formula  space group  case  method  frequency at 50% cumulative lattice thermal conductivity for 100 nm grains [cm^-1]  frequency at 90% cumulative lattice thermal conductivity for 100 nm grains [cm^-1]
Ba2IrO5  Pnma  at 600 K  r2SCAN  47  241
double perovskite Sr2TmSbO6  -  at 300 K  r2SCAN  73  214
SnS2  Fd-3m  at 600 K  r2SCAN  49  155
MgNi2F6  P-31m  at 300 K  r²SCAN+U  120  296
Sr2Mn2SnO8  C2/m  at 300 K  r²SCAN+U  87  261
SrSnGeO5  C2/c  at 600 K  r2SCAN  88  329
BaAl2Se4  Cccm  at 300 K  r²SCAN+rVV10  58  170
Ga5P3Te3  Pmm2  at 300 K  r²SCAN+rVV10  63  126
CaYbH2Cl2  P4mm  at 300 K  r2SCAN  70  189
Cu2InAlSe2S2  C2  at 300 K  r2SCAN  43  76
Ag4SnP10  R3m  at 600 K  r2SCAN  40  142
CsMnBr3  P6_3/mmc  at 300 K  r²SCAN+U+rVV10  51  151